* Ta-Ni compound TaNi3 (Pmmn, #59): r2SCAN meta-GGA unit cell volume 95.92 Å³, number of formula units Z 2
* potassium aluminum telluride (KAlTe2) (I-42d, #122): HSE06+D3 cell volume (Z = 4) 531.0 Å³
* Li3Mn2F7 (C2/c): PBE+U unit cell volume 562.1 Å³, number of atoms in the cell 48
* Zn12Sn12As6P17N (P1, #1): r2SCANh cell volume V 1088 Å³, number of formula units Z 1
* Hf3Se4Te2 (P-3m1, #164): SCAN+rVV10 unit cell volume 241.3 Å³, number of formula units Z 1
* AuCu3-type ScIn3: PET-MAD-S 1.6 (machine-learned potential) unit cell volume 90.27 Å³, number of atoms in the cell 4
* InBP2 (R3m, #160): vdW-DF-cx cell volume V (hexagonal axes) 221.3 Å³, number of atoms in the cell 12
* WSeS (P-3m1): optB86b-vdW conventional cell volume 115.9 Å³, number of atoms in the cell 6
* Pt4BiSb3Se4 (Cm, #8): BEEF-vdW cell volume (24 atoms) 574.4 Å³
* Li4SiS4 (P42/nmc, #137): r2SCAN meta-GGA volume of the unit cell (18 atoms) 347.8 Å³
* barium cobalt bismuth oxide (BaCo2Bi2O) (P4/mmm, #123): DFT (PBE) unit cell volume 136.3 Å³, number of formula units Z 1, volume per atom 22.72 Å³
* zirconium indium carbide (Zr3InC) (Pm-3m, #221): DFT (PBEsol) conventional cell volume (5 atoms) 92.70 Å³
* Co (Fm-3m, #225): DFT (PBEsol) volume of the unit cell 41.46 Å³, number of atoms in the cell 4, volume per atom 10.36 Å³
* Ce-Ga compound Ce3Ga (Pm-3m, #221): r2SCAN meta-GGA cell volume V (Z = 1) 103.8 Å³
* Sc2Hf3ZrC3N3 (P3m1, #156): r2SCAN meta-GGA cell volume V (12 atoms) 145.1 Å³
* Ta-Pt-Cu compound TaPt2Cu (Pmmm, #47): PET-OMat-S (machine-learned potential) unit cell volume 60.64 Å³, number of atoms in the cell 4
* Sr3SSe2 (P-3m1, #164): LAK cell volume V 182.2 Å³, number of formula units Z 1
* FeWCl7 (P1): r2SCAN+D3(BJ) volume of the unit cell (18 atoms) 442.9 Å³
* Rb2AgAsS4 (Fddd): r2SCAN meta-GGA conventional cell volume (Z = 8) 1965 Å³, volume per atom 30.71 Å³
* MgSb2S4 (Pnma, #62): r2SCAN meta-GGA volume of the unit cell (28 atoms) 656.3 Å³
* CdHgTe2 (P3m1): DFT-LDA cell volume V 134.0 Å³, number of formula units Z 1
* beryllium aluminum oxide (BeAl2O4) (Fd-3m, #227): r2SCAN meta-GGA volume of the conventional unit cell 455.3 Å³, number of formula units Z 8, volume per atom 8.130 Å³
* Tl2SiSe3 (P-1, #2): r2SCAN+rVV10 unit-cell volume 342.5 Å³, number of formula units Z 2
* hafnium niobium tantalum nitride (HfNb2TaN4) (P3m1, #156): MS0 unit cell volume 85.96 Å³, number of atoms in the cell 8
* Mn (Fm-3m, #225): DFT (PBE) unit cell volume (4 atoms) 43.24 Å³, volume per atom 10.81 Å³
* NiAs-type TiTe (P63/mmc): HSE06 hybrid DFT unit-cell volume (Z = 2) 82.47 Å³, volume per atom 20.62 Å³
* manganese neptunium oxide (MnNpO4) (Cmmm, #65): r2SCAN+U cell volume 151.1 Å³, number of atoms in the cell 12, volume per atom 12.59 Å³
* Pb2Hf2P3Cl3 (P-6m2, #187): PET-MAD-S 1.6 (machine-learned potential) unit cell volume 231.9 Å³, number of atoms in the cell 10
* wurtzite GaP: PET-OMAD-S (machine-learned potential) unit-cell volume 80.43 Å³, number of formula units Z 2, volume per atom 20.11 Å³
* gold boride (Au4B) (R-3m, #166): SevenNet-0 (machine-learned potential) cell volume V (hexagonal axes) 510.6 Å³, number of formula units Z 6
* Sn2GeSiO8 (C2/m, #12): DFT (PBEsol) unit cell volume 248.6 Å³, number of atoms in the cell 24
* ordered Mg0.5Zn0.5Lu (P4/mmm, #123): DFT (PBEsol) unit cell volume (4 atoms) 90.31 Å³